rhombohedral C6H18Cr2N12 (space group R-3, no. 148) (+1.6% strain along the [1-100] axis, no transverse cell relaxation) was studied in r²SCAN0, where its maximum atom-resolved spin moment equals 2.743 Bohr magnetons.
Within r²SCAN with HSE06 band edges, fluorine incorporated on the selenium sublattice in trigonal O2 S1 Se1 Sr2 Zn2 (space group P3m1, no. 156) (remark: further charges may be stable) is found to have a charge-state transition level (1+/1-) referenced to the VBM of 2.18 eV and a charge-state transition level (1+/1-) under the CBM of 0.92 eV.